DFT results

NaLaTe2 (space group R-3m) was studied in DFT-LDA, where its cell volume (hexagonal axes, 12 atoms) equals 391.0 Å³.
GaCuPCl (space group I2₁2₁2₁, orthorhombic) was studied in GGA-PBEsol, where its cell volume (Z = 4) equals 321.7 Å³.
Mo₂WV₆ (space group Fmmm, orthorhombic) was studied in r²SCAN, where its cell volume (36 atoms) equals 506.5 Å³.
Within MACE-MPA-0 (machine-learned potential), MgCaS₂ (space group R3̄m, rhombohedral) is found to have a cell volume (hexagonal axes, Z = 3) of 245.5 Å³.
BiSb3S4Te2 (space group Pm) was studied in optB86b-vdW, where its cell volume equals 275.4 Å³ and its number of formula units Z equals 1.
Within r²SCAN, Os₄Sr₂GeP₃ (space group Amm2, orthorhombic) is found to have a cell volume of 369.6 Å³ and a number of atoms in the cell of 20.
K2TaNbO6 (space group R3m) was studied in MACE-MPA-0 (machine-learned potential), where its cell volume (hexagonal axes) equals 402.2 Å³ and its number of formula units Z equals 3.
LaBiO4 (space group I41/a) was studied in SevenNet-l3i5 (machine-learned potential), where its cell volume (24 atoms) equals 367.3 Å³.
Within GGA-PBEsol, Zr4N5 (space group I4/m) is found to have a cell volume of 230.1 Å³ and a number of atoms in the cell of 18.
Within r²SCAN, RhFeMn₄ (space group Cmmm, orthorhombic) is found to have a cell volume of 162.7 Å³ and a number of atoms in the cell of 12.
Al₈NiCuTi₂ (space group P4/mmm, tetragonal) was studied in GGA-PBEsol, where its cell volume equals 215.8 Å³ and its number of atoms in the cell equals 12.
Within GGA-PBEsol, Hg₃MgTe₄ (space group P3m1, trigonal) is found to have a cell volume of 274.0 Å³ and a number of formula units Z of 1.